Calculated properties

DD-RSH-CAM with spin-orbit coupling predicts that orthorhombic ordered InI₀.₅Br₀.₅ (space group Pmma) has an offset of the lowest direct gap above the band gap calculated with DD-RSH-CAM of 0.12 eV.
DD-RSH-CAM with spin-orbit coupling predicts that monoclinic Be₄In₃Al₅S₁₆ (space group Pm) has an offset of the lowest direct gap above the band gap calculated with DD-RSH-CAM of 0.17 eV.